AuRuTa in I4mm
functional: N12
conventional cell volume (6 atoms): 97.28 Å³

Mn2O9V4 in C2/c
functional: r²SCAN+U
unit cell volume (60 atoms): 620.4 Å³

ordered CdTe0.5S0.5 in P-4m2
functional: PBEsol+D3
unit-cell volume (4 atoms): 114.0 Å³

As2CsGaRb2 in Ibam
functional: r²SCAN+rVV10
unit cell volume: 846.0 Å³
number of formula units Z: 4

BeO2Zn in Pna21
functional: r²SCAN
conventional cell volume: 144.0 Å³
number of atoms in the cell: 16

C6Pb2Ta7 in P-3m1
functional: r²SCAN
volume of the unit cell (Z = 1): 213.8 Å³
volume per atom: 14.25 Å³

Cu2TlSe2 in I4/mmm
functional: PET-OMat-S (machine-learned potential)
volume of the unit cell: 215.1 Å³
number of atoms in the cell: 10

CaN3Ti2 in Immm
functional: r²SCAN+SOC
unit cell volume (12 atoms): 142.2 Å³

KBaAs in P-62m
functional: GGA-PBEsol
conventional cell volume: 304.6 Å³
number of atoms in the cell: 9

antifluorite AsRh2
functional: HSE
cell volume: 180.9 Å³
number of formula units Z: 4

Sc2InN3 in P-3m1
functional: GGA-PBE
cell volume V (6 atoms): 72.20 Å³

CoMnO12V4 in C2
functional: PBE+U
conventional cell volume: 522.4 Å³
number of atoms in the cell: 36